With r2SCAN+rVV10, we obtain for C12H13NO4 (space group P-1, no. 2) an average volume of carbon atoms by Bader partitioning of 9.2 Å³, an average volume of hydrogen atoms by Bader partitioning of 6.1 Å³, an average volume of oxygen atoms by Bader partitioning of 15.9 Å³ and an average volume of nitrogen atoms by Bader partitioning of 12.7 Å³.

With hybrid DFT (HSE06), we obtain for AuAsO3 (space group C2/m, no. 12) a theoretical E_gap of 0.34 eV.

Calculations on HfAsSe (space group Immm, no. 71) with DFT (r2SCAN) yield a N(E_F) with SOC of 0.11 per eV per atom.

With r2SCAN+rVV10, we obtain for GaAlSb2 (space group P-4m2) a theoretical E_gap of 0.74 eV.

Calculations on Ca2YPt9 (space group R-3m) with DFT (r2SCAN) yield a closest Pt–Pt contact distance of 2.65 angstrom, a nearest-neighbour bond length d(Ca–Pt) of 3.08 angstrom and a nearest-neighbour bond length d(Y–Pt) of 3.09 angstrom.

With r2SCAN+SOC, we obtain for electron transport in zincblende gallium arsenide a thermoelectric power at 600 K and a carrier density of 1e+18 cm⁻³ of -232 μV/K, a thermoelectric power at 600 K and a carrier density of 1e+19 cm⁻³ of -122 μV/K and a thermoelectric power at 600 K and a carrier density of 1e+20 cm⁻³ of -130 μV/K.

Calculations on electron transport in Ga2GeSe (space group I-42d, no. 122) with r2SCAN+SOC yield a thermoelectric power at 600 K and a carrier density of 1e+18 cm⁻³ of -233 μV/K, a thermoelectric power at 600 K and a carrier density of 1e+19 cm⁻³ of -106 μV/K and a thermoelectric power at 600 K and a carrier density of 1e+20 cm⁻³ of -124 μV/K.

With HSE06+SOC, we obtain for HgCd3Te4 (space group I-42m) an undoped electrical conductivity over relaxation time at 600 K of 0.00069 ×10¹⁸ per Ω m s and an undoped electrical conductivity over relaxation time at 900 K of 0.020 ×10¹⁸ per Ω m s.